DFT results

* tetragonal LiNa₂SbS₄ (space group P4̄2m, no. 111): DFT-PBEsol volume of the unit cell 291.7 Å³, number of atoms in the cell 8
* monoclinic VNbNiO₆ (space group C2/m, no. 12): DFT-r2SCAN volume of the unit cell 386.6 Å³, number of atoms in the cell 36
* Fe2Se3O9 (space group P63/m): CHGNet 0.3.0 (machine-learned potential) (remark: not the ground state) conventional cell volume (28 atoms) 432.6 Å³
* tetragonal Al₄FeCo₃ (space group P4/mmm, no. 123): MACE-MPA-0 (machine-learned potential) unit cell volume 92.50 Å³, number of formula units Z 1
* trigonal La₂SeS₂ (space group P3̄m1, no. 164): HSEsol cell volume (Z = 1) 135.9 Å³
* monoclinic Nb₂BiLaO₈ (space group P2, no. 3): DFT-r2SCAN cell volume (12 atoms) 162.0 Å³
* trigonal GaLiSbH (space group P3m1, no. 156): DFT-PBEsol cell volume V (Z = 1) 74.47 Å³
* triclinic C₂₄H₄₄Cu₂O₁₀ (space group P1̄, no. 2): r2SCAN+rVV10 unit cell volume (Z = 1) 724.0 Å³, volume per atom 9.050 Å³
* Cu2ScGaO4 (space group P-3m1): r2SCAN+U unit-cell volume 94.72 Å³, number of atoms in the cell 8
* tetragonal PbGaV₄ (space group P4/mmm, no. 123): DFT-PBEsol unit-cell volume (Z = 1) 89.22 Å³
* SbAsTeSe2 (space group Cm): r2SCAN+rVV10 unit cell volume (20 atoms) 558.8 Å³
* tetragonal MgCs₂Te₂ (space group P4₂/mcm, no. 132): r2SCAN+rVV10 unit-cell volume (Z = 2) 437.7 Å³
* hexagonal Hf₅Sc (space group P6̄2m, no. 189): vdW-DF cell volume V (6 atoms) 138.1 Å³
* cubic ZnCuNiTa (space group F4̄3m, no. 216): r2SCAN-L conventional cell volume 213.7 Å³, number of atoms in the cell 16
* trigonal Sn₂Ir₂Mg (space group P3̄m1, no. 164): DFT-r2SCAN unit cell volume (Z = 1) 94.00 Å³
* monoclinic RhCr₂RbO₈ (space group C2/m, no. 12): DFT-r2SCAN volume of the unit cell 372.5 Å³, number of formula units Z 2